DFT results

At the r²SCAN level, SrNiPdAs2 [No. 139] shows an elastic stiffness constant C11 of 146 GPa, an elastic stiffness constant C12 of 78.6 GPa, an elastic stiffness constant C13 of 69.0 GPa, an elastic stiffness constant C33 of 174 GPa, an elastic stiffness constant C44 of 54.3 GPa and an elastic stiffness constant C66 of 38.5 GPa.
At the r2SCAN+rVV10 level, BaCaSnSb2 [No. 36] shows an elastic stiffness constant C44 of 12.9 GPa, an elastic stiffness constant C55 of 20.0 GPa and an elastic stiffness constant C66 of 21.4 GPa.
At the r²SCAN level, La2PdAgZn4 [No. 38] shows an elastic stiffness constant C11 of 93.2 GPa, an elastic stiffness constant C12 of 71.3 GPa, an elastic stiffness constant C13 of 49.4 GPa, an elastic stiffness constant C22 of 123 GPa, an elastic stiffness constant C23 of 52.1 GPa and an elastic stiffness constant C33 of 136 GPa.
According to r2SCAN+rVV10, Rb5Te3 [No. 87] has an elastic stiffness constant C16 of 0.3 GPa.
According to r2SCAN+U, Fe3Al5O12 [No. 12] has an elastic stiffness constant C44 of 63.0 GPa, an elastic stiffness constant C55 of 59.0 GPa, an elastic stiffness constant C66 of 99.7 GPa, an elastic stiffness constant C15 of 22.0 GPa, an elastic stiffness constant C25 of -24.4 GPa and an elastic stiffness constant C35 of -8.3 GPa.
At the r2SCAN+rVV10 and r2SCAN level, AuAl5Te8 [No. 111] shows an elastic stiffness constant C11 of 56.9 GPa, an elastic stiffness constant C12 of 34.9 GPa, an elastic stiffness constant C13 of 26.3 GPa, an elastic stiffness constant C33 of 51.1 GPa, an elastic stiffness constant C44 of 22.8 GPa and an elastic stiffness constant C66 of 32.2 GPa.
According to r2SCAN+rVV10, BaAsSe3 [No. 14] has an elastic stiffness constant C46 of -4.5 GPa.
At the r2SCAN+rVV10 level, In(TeO3)F [No. 14] shows an elastic stiffness constant C11 of 83.2 GPa, an elastic stiffness constant C12 of 23.9 GPa, an elastic stiffness constant C13 of 26.1 GPa, an elastic stiffness constant C22 of 114 GPa, an elastic stiffness constant C23 of 15.8 GPa and an elastic stiffness constant C33 of 92.5 GPa.
At the r²SCAN level, La5Y3O12 [No. 24] shows an elastic stiffness constant C11 of 180 GPa, an elastic stiffness constant C12 of 98.0 GPa, an elastic stiffness constant C13 of 100 GPa, an elastic stiffness constant C22 of 177 GPa, an elastic stiffness constant C23 of 98.7 GPa and an elastic stiffness constant C33 of 184 GPa.
According to r²SCAN, triclinic calcium arsenate fluoride apatite has an elastic stiffness constant C11 of 163 GPa, an elastic stiffness constant C12 of 54.9 GPa, an elastic stiffness constant C13 of 60.8 GPa, an elastic stiffness constant C22 of 122 GPa, an elastic stiffness constant C23 of 47.6 GPa and an elastic stiffness constant C33 of 138 GPa.
According to r²SCAN, Zr6ZnO [No. 2] has an elastic stiffness constant C45 of -1.0 GPa, an elastic stiffness constant C46 of 6.6 GPa and an elastic stiffness constant C56 of -13.4 GPa.
At the r²SCAN level, dicobalt carbide (Co2C) [No. 58] shows an elastic stiffness constant C11 of 372 GPa, an elastic stiffness constant C12 of 197 GPa, an elastic stiffness constant C13 of 185 GPa, an elastic stiffness constant C22 of 332 GPa, an elastic stiffness constant C23 of 166 GPa and an elastic stiffness constant C33 of 428 GPa.